Ba2SrTi2S6 (space group I4/mmm) by HSE06 => cell volume V (22 atoms) 564.3 Å³
orthorhombic Cs3KAg4Ti2Te8 (space group Amm2, orthorhombic) by r2SCAN => unit cell volume 1291 Å³, number of formula units Z 2, volume per atom 35.85 Å³
KZnF3 fluoroperovskite by r²SCAN+D4 => unit cell volume (Z = 1) 66.06 Å³, volume per atom 13.21 Å³
tetragonal CoAl5 (space group P4/mmm, tetragonal) by EAM (force field) => unit-cell volume 93.93 Å³, number of formula units Z 1
hexagonal Mg2PtSn (space group P6_3/mmc, hexagonal) by HISS => volume of the conventional unit cell 154.2 Å³, number of atoms in the cell 8
trigonal ZnGeN2 (space group P3m1, trigonal) by PET-OMat-S+D3(BJ) (machine-learned potential) => unit cell volume 46.66 Å³, number of atoms in the cell 4
orthorhombic LiPt2Bi3 (space group Fmm2, orthorhombic) by PBE => unit cell volume (Z = 4) 554.9 Å³
tetragonal Ta2Mn (space group I4/mmm, tetragonal) by PET-OMat-S (machine-learned potential) => volume of the conventional unit cell (Z = 2) 94.46 Å³